{"compound": "ZnTiNb2O8", "space_group": "P2", "method": "DFT-r2SCAN", "elastic tensor component C11 [GPa]": 294, "elastic tensor component C12 [GPa]": 132, "elastic tensor component C13 [GPa]": 151, "elastic tensor component C22 [GPa]": 224, "elastic tensor component C23 [GPa]": 105, "elastic tensor component C33 [GPa]": 310}
{"compound": "Mg4Ir2B3", "space_group": "C2/m", "method": "DFT-r2SCAN", "elastic tensor component C11 [GPa]": 184, "elastic tensor component C12 [GPa]": 54.2, "elastic tensor component C13 [GPa]": 106, "elastic tensor component C22 [GPa]": 273, "elastic tensor component C23 [GPa]": 96.8, "elastic tensor component C33 [GPa]": 281}
{"compound": "Ta2Co2AlSb", "space_group": "I-42d", "method": "DFT-r2SCAN", "elastic tensor component C11 [GPa]": 345, "elastic tensor component C12 [GPa]": 106, "elastic tensor component C13 [GPa]": 104, "elastic tensor component C33 [GPa]": 338, "elastic tensor component C44 [GPa]": 96.5, "elastic tensor component C66 [GPa]": 97.5}
{"compound": "FeV2(PO4)3", "space_group": "P-1", "method": "r2SCAN+U", "elastic tensor component C24 [GPa]": -10.2, "elastic tensor component C25 [GPa]": -1.7, "elastic tensor component C26 [GPa]": -23.4, "elastic tensor component C34 [GPa]": -8.9, "elastic tensor component C35 [GPa]": -16.1, "elastic tensor component C36 [GPa]": -4.8}